First-principles data

- Ti3SnO8 [Cmmm], light: sun, lifetime: 1, gap: HSE06, bands: semilocal: HSE06, with r2SCAN's spin-orbit correction computed band gap Eg in the photovoltaic cell 3.37 eV
- KSi3As3 [Pbam]: HSE06, with r2SCAN's spin-orbit correction computed band gap Eg in the photovoltaic cell 2.02 eV